First-principles data

CsCdI2Br (space group P4/mmm) by MACE-MPA-0 (machine-learned potential) => unit-cell volume (5 atoms) 208.6 Å³, volume per atom 41.71 Å³
Ni2PtCu4Al3 (space group P3m1) by PBEsol => unit-cell volume 137.3 Å³, number of formula units Z 1, volume per atom 13.73 Å³
Ta3MnNi2Si3 (space group Amm2) by r2SCAN => unit cell volume (Z = 2) 243.9 Å³
Ti4CO2 (space group I4/mmm) by r2SCAN+rVV10 => cell volume V (14 atoms) 153.4 Å³
BiInO2Te (space group I4mm) by PBE => unit cell volume (Z = 2) 197.5 Å³
KNaAu2S2 (space group Amm2) by r2SCAN => cell volume 307.2 Å³, number of formula units Z 2
InGa3Sb4 (space group Pmm2) by LDA => unit cell volume 233.7 Å³, number of formula units Z 1
ordered RuSi0.5Ge0.5 (space group P21) by HSE06 => conventional cell volume (8 atoms) 107.6 Å³, volume per atom 13.45 Å³
TiHfCN (space group R3m) by r2SCAN => unit cell volume (hexagonal axes, 12 atoms) 131.7 Å³
BaRu2Sb2 (space group I4/mmm) by r2SCAN => conventional cell volume 246.5 Å³, number of formula units Z 2
Al3In4N4P3 (space group Imm2) by r2SCAN+rVV10 => cell volume V 479.5 Å³, number of formula units Z 2
VTcO4 (space group I41md) by r2SCANh => conventional cell volume 248.4 Å³, number of formula units Z 4, volume per atom 10.35 Å³